First-principles data

r2SCAN+rVV10 run on Te₃Se₄ in #12 finished: nearest neighbours (Te–Se) = 2.65 Å
r2SCAN run on Ce₃CrN₆ in #36 finished: nearest neighbours (Cr–N) = 1.71 Å, nearest neighbours (Ce–N) = 2.20 Å
r2SCAN run on CaSc₂Au₃ in #123 finished: nearest neighbours (Sc–Au) = 2.85 Å, nearest neighbours (Ca–Au) = 3.20 Å
r2SCAN run on BaPd₂GeAs in #139 finished: nearest neighbours (Pd–Ge) = 2.55 Å, nearest neighbours (Pd–As) = 2.63 Å, nearest neighbours (Ba–As) = 3.37 Å